FeCo15Ni4 intermetallic [P4/mmm, no. 123] | r²SCAN | magnetization: 1.80 T | spin polarization at the Fermi level: -70 %
cobalt rhodium titanium selenide CoRhTiSe4 [Cm, no. 8] | r²SCAN (remark: elastically unstable) | elastic stiffness constant C44: 53.7 GPa | elastic stiffness constant C55: 49.4 GPa | elastic stiffness constant C66: -7.5 GPa | elastic stiffness constant C15: -14.8 GPa | elastic stiffness constant C25: 10.6 GPa | elastic stiffness constant C35: 7.3 GPa